wurtzite CuI [P6₃mc, hexagonal]; PET-MAD-S 1.6+D3(BJ) (machine-learned potential); volume of the conventional unit cell (Z = 2): 106.6 Å³
Nb4CoIr3 [I4/mmm]; MACE-MPA-0 (machine-learned potential); cell volume V (16 atoms): 251.8 Å³
WMoSe2S2 [P-6m2]; PBE+D3(BJ); cell volume V: 110.9 Å³; number of formula units Z: 1; volume per atom: 18.48 Å³
Y6Bi5Te [C2/m]; r2SCAN+D3(BJ); cell volume V: 736.5 Å³; number of formula units Z: 2
tetragonal Sc₂TiZnN [P4/mmm, tetragonal]; DFT-PBEsol; unit-cell volume: 76.79 Å³; number of atoms in the cell: 5
CaRuCdH6 [Cm]; DFT-PBEsol; unit cell volume: 165.4 Å³; number of formula units Z: 2
Zr2MoN [Immm]; DFT-PBEsol; cell volume V (8 atoms): 130.0 Å³
orthorhombic Hf₈Zr₄Al₃Ga [Fmm2, orthorhombic]; DFT-r2SCAN; unit cell volume (64 atoms): 1330 Å³
CaMg4Pt2 [P42/mnm]; DFT-r2SCAN; unit-cell volume: 287.7 Å³; number of formula units Z: 2
trigonal Be₂BiI [P3m1, trigonal]; PET-OMat-S+D3(BJ) (machine-learned potential); volume of the unit cell: 100.8 Å³; number of atoms in the cell: 4; volume per atom: 25.19 Å³
tetragonal SnTe₂ [I4/mcm, tetragonal]; r2SCAN+rVV10; conventional cell volume (12 atoms): 377.2 Å³; volume per atom: 31.43 Å³
orthorhombic ScIn₃AlN₅ [Imm2, orthorhombic]; MACE-MPA-0 (machine-learned potential); unit-cell volume: 290.7 Å³; number of formula units Z: 2
tetragonal NbW₄Mo₅ [P4/mmm, tetragonal]; DFT-r2SCAN; cell volume V: 159.8 Å³; number of atoms in the cell: 10; volume per atom: 15.98 Å³
Eu3Si4P6 [P21/m]; DFT-r2SCAN; cell volume: 564.2 Å³; number of atoms in the cell: 26
cubic Ba₄Bi₃ [I4̄3d, cubic]; DFT-PBEsol; unit cell volume (Z = 4): 1167 Å³; volume per atom: 41.69 Å³
antifluorite K2Se [Fm-3m]; r2SCAN+rVV10; cell volume (12 atoms): 443.9 Å³